Simulation summary

According to r²SCAN with HSE06 band edges, a Cl_{O} center in sodium metaphosphate [P1̄] (on the 2i (0.13, 0.73, 0.51) site) has a trap level Et − Ev (1+/1−) of 4.40 eV and a trap depth Ec − Et (1+/1−) of 2.80 eV.

According to r²SCAN with HSE06 band edges, a Ba_{Mg} center in BaMg₃(CO₃)₄ [R32] (remark: further charges may be stable) has a trap level Et − Ev (1+/0) of 1.36 eV and a trap depth Ec − Et (1+/0) of 5.45 eV.

At the r²SCAN with HSE06 band edges level, an I_{Te} center in IrSbTe [P2₁3] (remark: further charges may be stable) shows a trap level Et − Ev (1+/0) of 1.23 eV and a trap depth Ec − Et (1+/0) of 0.03 eV.

At the HSE06 level, Li on Cd's site in Cd3Se2S [Cc] (site 4a at 0 0.08 0) shows a trap level Et − Ev (1+/0) of 0.06 eV, a trap depth Ec − Et (1+/0) of 1.63 eV, a trap level Et − Ev (0/1−) of 0.08 eV and a trap depth Ec − Et (0/1−) of 1.61 eV.

According to PBE0, B on Si's site next to a vacancy of N in beta-Si3N4 [P63/m] (remark: B_Si–v_N(-2) has rearranged away from the named sites; B_Si–v_N(-4) can rearrange into a lower defect; the host may rearrange around B_Si–v_N(-4); B_Si–v_N(-4) may not be converged) has a trap level Et − Ev (2−/4−) of 6.14 eV.

According to PBE0, Sn on In's site next to interstitial F in InGaZnO4 [P2/m] (an ordered alloy) (remark: Sn_In–F_i(+2) can rearrange into a lower defect; Sn_In–F_i(+1) is lower with its parts further apart; the host may rearrange around Sn_In–F_i(+1); Sn_In–F_i can rearrange into a lower defect) has a trap level Et − Ev (2+/1+) of 0.43 eV.

According to DD-RSH-CAM, a W_{Ta} center in M-yttrium orthotantalate [C2/c] has a trap level Et − Ev (1+/0) of 4.24 eV, a trap depth Ec − Et (1+/0) of 2.74 eV, a trap level Et − Ev (0/1−) of 5.08 eV, a trap depth Ec − Et (0/1−) of 1.90 eV, a trap level Et − Ev (1−/3−) of 6.49 eV and a trap depth Ec − Et (1−/3−) of 0.50 eV.

At the r²SCAN with HSE06 band edges level, a Pr_{Ca} center in monocalcium gallate [Pna2₁] (4a site at (0.11, 0.0, 0)) (remark: 4f levels left out) shows a trap level Et − Ev (1+/0) of 4.83 eV and a trap depth Ec − Et (1+/0) of 0.04 eV.

At the PBE0 level, the Al_{Hf}–W_{Hf} center in hafnium zirconate [Pc] (ordered alloy phase) shows a trap level Et − Ev (2+/1+) of 1.14 eV, a trap level Et − Ev (1+/0) of 3.73 eV, a trap level Et − Ev (0/1−) of 4.24 eV and a trap level Et − Ev (1−/2−) of 5.09 eV.

According to HSE06, Al on Ti's site in MgTi2O2(PO4)2 [P21/c] has a trap level Et − Ev (0/1−) of 1.95 eV and a trap depth Ec − Et (0/1−) of 3.12 eV.

At the HSE06 level, a Te_{Sb} center in BiSbTe₃ [R3m] (remark: further charges may be stable) shows a trap level Et − Ev (1+/1−) of 0.41 eV and a trap depth Ec − Et (1+/1−) of 0.23 eV.

According to HSE06, a F_{S} center in Zn₄(P₂S₆)₃ [C2/m] (on the 8j site with fractional coordinates 0.08, 0.35, 0.34) has a trap level Et − Ev (1+/1−) of 1.87 eV and a trap depth Ec − Et (1+/1−) of 0.90 eV.

According to r²SCAN with HSE06 band edges, O vacancy in MgZnO2 [R-3m] (remark: further charges may be stable) has a trap level Et − Ev (2+/1+) of 2.67 eV, a trap depth Ec − Et (2+/1+) of 1.79 eV, a trap level Et − Ev (1+/0) of 2.91 eV and a trap depth Ec − Et (1+/0) of 1.56 eV.

At the r²SCAN+rVV10 with HSE06 band edges level, La on Ba's site in BaYAgSe3 [Cmcm] shows a trap level Et − Ev (1+/0) of 2.03 eV and a trap depth Ec − Et (1+/0) of 0.04 eV.

At the r²SCAN+rVV10 with HSE06 band edges level, a Seᵢ center in silver copper niobium selenide (AgCu₂NbSe₄) [P4̄2m] shows a trap level Et − Ev (1+/0) of 0.37 eV, a trap depth Ec − Et (1+/0) of 1.65 eV, a trap level Et − Ev (0/1−) of 1.96 eV and a trap depth Ec − Et (0/1−) of 0.06 eV.

According to r²SCAN, La on Hf's site next to Sc on Hf's site in HfO2 [Pca21] (remark: the host may rearrange around La_Hf–Sc_Hf(+1); the host may rearrange around La_Hf–Sc_Hf(0)) has a trap level Et − Ev (1+/0) of -0.06 eV.

At the DD-RSH-CAM level, interstitial H in BiScO3 [R3c] shows a trap level Et − Ev (1+/1−) of 3.90 eV and a trap depth Ec − Et (1+/1−) of 0.97 eV.

According to HSE06, a V_{H} center in C₁₇H₁₇ClN₂O₃ [P1̄] (on the 2i (0.14, 0.57, 0.31) site) has a trap level Et − Ev (1+/0) of 0.46 eV and a trap depth Ec − Et (1+/0) of 3.02 eV.

According to r²SCAN with HSE06 band edges, a V_{Ag} center in AgPS [Pnma] has a trap level Et − Ev (0/1−) of 0.05 eV and a trap depth Ec − Et (0/1−) of 0.84 eV.

According to HSE06, interstitial Cu in amorphous TiO2 (mean over sites) (remark: this method failed its lab check; a learned potential made the glass) has a trap level Et − Ev (3+/2+) of 1.04 eV, a trap depth Ec − Et (3+/2+) of 3.20 eV, a trap level Et − Ev (2+/1+) of 2.54 eV and a trap depth Ec − Et (2+/1+) of 1.70 eV.

According to HSE06, a Hᵢ center in calcium actinium silver telluride (CaAcAgTe₃) [P2₁/m] has a trap level Et − Ev (1+/1−) of 0.98 eV and a trap depth Ec − Et (1+/1−) of 0.50 eV.

According to HSE06, the C_{Al}–Ge_{Al} center in alpha-aluminum(III) oxide (remark: C_Al–Ge_Al(-2) has rearranged away from the named sites; the host may rearrange around C_Al–Ge_Al(-2); C_Al–Ge_Al(-3) has rearranged away from the named sites; the host may rearrange around C_Al–Ge_Al(-3)) has a trap level Et − Ev (2−/3−) of 6.07 eV and a trap depth Ec − Et (2−/3−) of 2.04 eV.

According to HSE06, a V_{N} center in sodium cadmium uranium nitride (Na₄CdU₃N₈) [R3̄m] (site multiplicity 18, Wyckoff letter h, frac. coords 0.15 0.85 0.1) has a trap level Et − Ev (3+/2+) of 0.51 eV, a trap depth Ec − Et (3+/2+) of 1.77 eV, a trap level Et − Ev (2+/1+) of 1.08 eV, a trap depth Ec − Et (2+/1+) of 1.19 eV, a trap level Et − Ev (1+/0) of 1.17 eV and a trap depth Ec − Et (1+/0) of 1.10 eV.

According to r²SCAN with HSE06 band edges, interstitial H in YWN3 [P21/m] has a trap level Et − Ev (1+/0) of 2.36 eV, a trap depth Ec − Et (1+/0) of 0.02 eV, a trap level Et − Ev (0/1−) of 2.37 eV and a trap depth Ec − Et (0/1−) of 0.01 eV.